DFT results

When the (100) surface of Pt6Ag5 [C2/m] (14.7 Å film) is calculated with PBEsol, the computed electronic band gap is 0.00 eV.

When Ca2 Cl1 Cu1 O2 [#166] is calculated with r2SCAN, the heat of formation is -2.44 eV atom⁻¹.

We ran r2SCAN on Sr2CaPd4Zn3 [P-4m2] and found that its minimum palladium–zinc bond distance d_min is 2.54 angstrom, its minimum calcium–palladium bond distance d_min is 2.79 angstrom and its minimum strontium–zinc bond distance d_min is 3.31 angstrom.

We ran r2SCAN+rVV10 on Ag2 As1 Ba1 Bi1 [#129] and found that its elastic constant C11 is 88.8 GPa, its elastic constant C12 is 46.2 GPa, its elastic constant C13 is 45.7 GPa, its elastic constant C33 is 88.4 GPa, its elastic constant C44 is 29.8 GPa and its elastic constant C66 is 27.2 GPa.